Compound; Space group; Functional; Remark; Result
tetragonal Sn5GaMg4; P4/mmm, #123; PET-OMat-S (machine-learned potential); -; unit-cell volume (10 atoms) 241.0 Å³
Hg2SeTe; R3m; MS2; -; "unit cell volume (hexagonal axes) 382.1 Å³; number of formula units Z 3"
orthorhombic iron digermanide; Fmmm, #69; DFT-PBEsol; -; "volume of the unit cell 329.8 Å³; number of formula units Z 8"
orthorhombic Ru2Nb2CN; Imma, #74; DFT-HSE06; -; "unit cell volume (Z = 4) 285.3 Å³; volume per atom 11.89 Å³"
monoclinic K3Br2ClF6; C2/m, #12; DFT-PBEsol; -; "cell volume 566.4 Å³; number of formula units Z 2"
tetragonal CdHgSiTe4; P-421m, #113; r2SCAN+rVV10; -; unit cell volume (14 atoms) 472.2 Å³
orthorhombic ScTeBr; Pmmn, #59; vdW-DF3-opt2; -; cell volume (6 atoms) 178.7 Å³
Cu2HgSnSeS2Te; Cm; PET-MAD-S 1.6 (machine-learned potential); -; unit cell volume (Z = 2) 388.1 Å³
tetragonal ZrDySb; I4/mmm, #139; DFT-r2SCAN; -; "cell volume 302.8 Å³; number of formula units Z 4; volume per atom 25.23 Å³"
hexagonal Al2Pd3Ca; P6/mmm, #191; HSEsol; -; "unit-cell volume 104.2 Å³; number of formula units Z 1"
CoNi4Cu; Pmmm; DFT-r2SCAN; -; "volume of the conventional unit cell 64.02 Å³; number of atoms in the cell 6"
monoclinic ZnCd2Te3; Cc, #9; DFT-HSE06; -; unit cell volume (24 atoms) 793.2 Å³
orthorhombic Na3DyB2O6; P212121, #19; DFT-r2SCAN; -; volume of the conventional unit cell (48 atoms) 587.0 Å³
Ti2AgNiAl2; P-6m2; DFT-r2SCAN; -; unit cell volume (Z = 1) 90.70 Å³
PtCu2Al3; P4/mmm; EAM (force field); doubtful: it relaxed to a cell whose proportions differ from the given one's by over 8%; "cell volume V (6 atoms) 88.58 Å³; volume per atom 14.76 Å³"
orthorhombic V5B3C; Cmcm, #63; DFT-r2SCAN; -; "cell volume (Z = 4) 346.7 Å³; volume per atom 9.630 Å³"